Computed values

| crystal | symmetry | system | method | remark | result |
|---|---|---|---|---|---|
| tetragonal Li2SnSiS4 | I-42m, #121 | - | PBEsol | - | volume 19.2 Å³ per atom |
| orthorhombic NdCoSi2 | Cmcm, #63 | - | r2SCAN | - | ε″ (interband, 0.5 eV) 42; ε″ (interband, 0.75 eV) 32; ε″ (interband, 1 eV) 22; ε″ (interband, 1.25 eV) 17; ε″ (interband, 1.5 eV) 13; ε″ (interband, 2 eV) 11 |
| PdTe in contact with N-terminated diamond(001) | - | - | r2SCAN with HSE06 band edges | this method failed its lab check | electron barrier height 3.21 eV; hole barrier height 2.09 eV |
| monoclinic SrFeTeO6 | C2, #5 | - | r2SCAN+U | - | shear modulus μ 44.9 GPa; Young's modulus 117 GPa; lateral contraction ratio ν 0.30; mass density 4.93 g/cm^3; bulk modulus 92.1 GPa; universal anisotropy index A^U 1.2 |
| triclinic C4H9NaO7 | P-1, #2 | - | r2SCAN+rVV10 shifted to the HSE06 gap | - | zero-frequency electronic refractive index 1.58; ε∞ 2.49; real part of the complex refractive index at 589 nm 1.60; long-wavelength refractive-index anisotropy 0.320; 589 nm birefringence 0.359; Abbe value 31 |
| trigonal La2Pd4InAl | P-3m1, #164 | - | HSE12 | - | mean density of states in a window of roughly ±0.4 eV centred on EF 0.356 states/eV per atom |
| MgAl2TiO6 | R3 | Li on Mg's site, in the growth that favours it most | r2SCAN with HSE06 band edges | further charges may be stable | defect formation energy at the valence band maximum (q = 0) 2.00 eV; defect formation energy at the valence band maximum (q = -1) 3.25 eV |
| orthorhombic ordered CdSe0.75S0.25 | Pmn21, #31 | - | r2SCAN+rVV10 | - | volume 27.5 Å³ per atom |
| monoclinic KCu4AsS4 | P21, #4 | - | HSEsol | - | calculated band gap Eg 2.33 eV |
| anticotunnite Cs2S(001)/cubic CdS(100) interface | - | - | r2SCAN+rVV10 | - | work of separation 0.290 J/m²; d_min (film–substrate) 3.33 Å; interface dipole -2.66 eV |
| rhombohedral ZrTa2Mn9 | R-3m, #166 | - | r2SCAN | - | fractional change in magnetic moment per fractional change in volume 1.76; bulk modulus 89.8 GPa |
| monoclinic Fr2LiCoF6 | C2/m, #12 | - | r2SCAN+U | - | ΔHf -2.73 eV atom⁻¹ |
| rhombohedral Y3RuO6 | R-3, #148 | - | HSE06 | - | calculated minimum direct band gap 2.21 eV |
| monoclinic K2S2O7 | C2/c, #15 | - | r2SCAN shifted to the HSE06 gap | - | photon energy hν at the 1 per micron onset of direct absorption 8.53 eV; calculated onset energy in excess of the band gap Eg 1.04 eV; photon energy hν at the 10 per micron onset of direct absorption 9.23 eV; optical absorption coefficient for vertical transitions at a wavelength of 589 nm 0.00 per μm; theoretical maximum power conversion efficiency of a 0.5 μm thick solar cell from direct absorption 0.0 % |
| rocksalt ZrC | Fm-3m, #225 | - | r2SCAN | - | unscreened plasma energy of the conduction electrons 3.25 eV; ħω of the lowest plasmon 15.93 eV; αs (opaque sample) 52 %; visible light transmission (VLT) through a 10 nm film 32 %; average interband ε₂ between 800 and 2500 nm 25 |
| monoclinic C2H10O3S | P21/c, #14 | - | r2SCAN+rVV10 | - | main component Vzz of the EFG tensor at S -20.4 ×10²¹ V/m²; electric field gradient asymmetry η at the sulfur nucleus 0.42; magnitude of CQ(S) 34.3 MHz; position of the highest-frequency peak in the sulfur NQR spectrum 17.6 MHz |
| trigonal AcIn(PO4)2 | P-3, #147 | - | r2SCAN | - | conduction-band density-of-states effective mass 0.51 m₀; NC (300 K) 9e+18 per cm³; energy difference between the first and second conduction bands 2.45 eV; effective hole mass 2.3 m₀; m*_DOS,h 4.2 m₀; effective density of states in the valence band at room temperature 2.2e+20 per cm³ |
| tetragonal ZnP4 | P41212, #92 | - | HSE06 + SOC | - | intrinsic conductivity normalised by the relaxation time τ at 900 K 0.0014 ×10¹⁸ per Ω m s |
| orthorhombic LaYPt4Ni6 | Immm, #71 | no spin | HSE06 | doubtful: it includes the strain energy of another functional's geometry | total energy minus that of the run with ferromagnetic starting moments 260.3 meV per Ni atom |
| triclinic Zr2ON2 | P1, #1 | O_N center, site 1a at 0.49 0.8 0.52 | r2SCAN with HSE06 band edges | - | ε(0/+1) − Ev 2.64 eV; donor ionization energy (0/+1) 0.01 eV |
| alpha-cristobalite GeO2 | P41212 | As on Ge's site, in the growth that favours it most | r2SCAN with HSE06 band edges | - | defect formation energy at the valence band maximum (q = +1) -2.81 eV; defect formation energy at the valence band maximum (q = -1) 5.13 eV |
| monoclinic Ba4Se2BrCl | P2/m, #10 | - | r2SCAN+rVV10 | - | ε″ (interband, 3 eV) 0.27; ε″ (interband, 5 eV) 2.9 |
| hexagonal FeIr2B | P63/mmc, #194 | - | r2SCAN | - | mass density 15.53 g/cm^3; E_compound − E_competing phases 38 meV/atom; cohesive energy per atom 6.47 eV atom⁻¹; DOS at the Fermi level 0.55 per eV per atom |
| monoclinic LiBeN | P21/c, #14 | S_N center, in the growth that favours it most | r2SCAN with HSE06 band edges | - | defect formation energy with EF halfway between the VBM and CBM 2.63 eV |
| chalcopyrite CdGeP2 | - | P_Cd center | r2SCAN with HSE06 band edges | - | ε(+1/+2) − Ev 0.17 eV; Ec − ε(+1/+2) 1.50 eV; ε(0/+1) − Ev 0.86 eV; donor ionization energy (0/+1) 0.81 eV; acceptor ionization energy (−1/0) 1.12 eV; Ec − ε(−1/0) 0.54 eV |
| monoclinic Na2LaPuS4 | P2/m, #10 | - | r2SCAN | - | effective density of states in the valence band at room temperature 2.2e+20 per cm³; separation of the two highest valence bands in the VBM spin channel 0.00 eV; magnitude of the VBM offset between spin channels 1.57 eV |
| trigonal InHfTe2 | P-3m1, #164 | - | r2SCAN+rVV10 | - | unscreened plasma energy of the conduction electrons 3.82 eV; lowest principal unscreened plasma frequency 3.23 eV; ħω of the lowest plasmon 15.22 eV; −Re(ε)/Im(ε) at a wavelength of 633 nm 0.09; αs (opaque sample) 56 %; visible light transmission (VLT) through a 10 nm film 51 % |
| monoclinic CaCuSbTe3 | P21/m, #11 | - | r2SCAN | - | average electron effective mass 0.24 m₀ |
| Ca2AuGa3 | Cm | -1.6% uniaxial strain along [001] | MACE-MPA-0 (machine-learned potential) | without LO-TO splitting | highest phonon wavenumber at q = 0 (without LO–TO splitting) 176 cm⁻¹ |
| ScTaO4 | Pnc2 | - | r2SCAN | - | C11 307 GPa; C12 157 GPa; C13 99.2 GPa; C22 286 GPa; C23 159 GPa; C33 271 GPa |
| GaTeSiAs | - | sheet, two layers, turned 180°, Te over As | r2SCAN+D3(BJ) | - | binding energy per unit area between the two layers 0.170 J/m² |
| trigonal Cu2Ta2Se5 | P312, #149 | - | r2SCAN+rVV10 | - | ΔHf -0.65 eV atom⁻¹ |